monoclinic CrPd2Au6 in C2/m
functional: r2SCAN
average Bader volume of Cr: 11.1 Å³
average Bader volume of Pd: 15.8 Å³
average Bader volume of Au: 17.8 Å³

monoclinic Ba2CaCuMn2F14 in C2/c
functional: r2SCAN+U
convex hull distance ΔE_hull: 0.0 meV atom⁻¹
density ρ: 4.58 g/cm3

velikite (Cu2HgSnS4)
functional: r2SCAN
reflectance trough wavelength: 410 nm
reflectance at the dip: 23 %

triclinic ZnAl2TeSe3 in P1
functional: r2SCAN and r2SCAN+rVV10
remark: signs depend on the cell's orientation
r31: -0.37 pm/V
r51: 0.36 pm/V
r42: -0.35 pm/V
r33: -0.28 pm/V
r22: -0.12 pm/V
r62: -0.09 pm/V

monoclinic FrAsCl6 in C2/c
functional: r2SCAN+rVV10 shifted to the HSE06 gap
zero-frequency electronic refractive index: 1.87
ε_∞: 3.51
n at 589 nm: 1.95
static electronic birefringence: 0.013
birefringence at 589 nm: 0.025
absorption threshold for vertical transitions at α = 1 μm⁻¹: 2.77 eV

Al4C2SeS in I-4, C vacancy, site 2a at 0 0 0
functional: DD-RSH-CAM
remark: further charges may be stable
ε(+2/+1) − E_v: 1.38 eV
E_c − ε(+2/+1): 1.23 eV
ε(+1/0) − E_v: 1.66 eV
E_c − ε(+1/0): 0.95 eV

monoclinic MgV2O4 in Cm
functional: r2SCAN+U
average vibrational frequency of the magnesium atoms: 350 1/cm
average vibrational frequency of the vanadium atoms: 288 1/cm
average vibrational frequency of the oxygen atoms: 448 1/cm

tetragonal TaPt2Ni in I4/mmm
functional: PBEsol
second-order elastic constant C13: 217.5 GPa
second-order elastic constant C33: 424.1 GPa
second-order elastic constant C44: 147.8 GPa
ħω_p (directional average): 4.569 eV
ω_p (basal plane): 4.385 eV
c-axis Drude plasma frequency: 4.919 eV

Ca2Ir2ZnAl in Ibam
functional: r2SCAN
bare Drude plasma energy: 3.50 eV
minimum Drude plasma frequency over polarization directions: 2.22 eV
lowest plasmon energy: 12.17 eV
localised surface plasmon Q factor (−ε_1/ε_2) for 633 nm light: 0.22
absorptance averaged over the solar spectrum in the opaque limit: 40 %
visible light transmittance of a 10 nm film: 25 %

AlO(OH) in Pmn21, (010) surface
functional: r2SCAN+rVV10
surface energy per unit area: 0.90 J m-2
measured: AlO(OH) (boehmite, Cmcm): mean surface energy 0.5 J/m²

rhombohedral Rb2K2HgP2 in R-3m, point defect In_{Hg}, 1-in-4 replacement
functional: r2SCAN+rVV10
remark: doubtful
total spin moment per cell: 0.500 μ_B
largest local spin magnetic moment μ_spin: 0.030 μ_B

V4FeIr5 in P4/mmm
functional: rMS-RPBEl
density of states within about 0.2 eV of the Fermi energy: 1.076 states/eV per atom
spin polarization near E_F: 0.34 %
largest local spin magnetic moment μ_spin: 2.804 μ_B

rhombohedral InCrO2 in R-3m
functional: PET-OMat-S (machine-learned potential)
atomic volume: 13.4 Å3/atom

rhombohedral Ta2Co3Au2 in R-3m
functional: r2SCAN
mean atoms-in-molecules (AIM) charge on Ta: 1.28 e
mean atoms-in-molecules (AIM) charge on Co: -0.40 e
mean atoms-in-molecules (AIM) charge on Au: -0.68 e

orthorhombic TiNb6Mo5 in Cmmm
functional: r2SCAN
Im ε_inter at ħω = 3 eV: 19
Im ε_inter at ħω = 5 eV: 21

rhombohedral Sr3Sb2O8 in R-3m
functional: r2SCAN
density ρ: 5.139 g/cm3
average nearest-neighbor distance: 2.003 angstrom
lattice constant a: 5.928 angstrom
length of lattice vector c: 20.21 angstrom
mean distance d_avg of the 4 nearest atoms from the Sb site: 1.873 angstrom